When CsHg2UI6 (No. 148) is calculated with r²SCAN+U, the in-plane (ab) electron effective mass is 48 m_0.
When H in an interstitial position (H_i) in Ta2RuPtSn2 (No. 122) is calculated with r²SCAN with HSE06 band edges, the E(+1/-1) - E_VBM is 1.25 eV and the E_CBM - E(+1/-1) is 0.20 eV.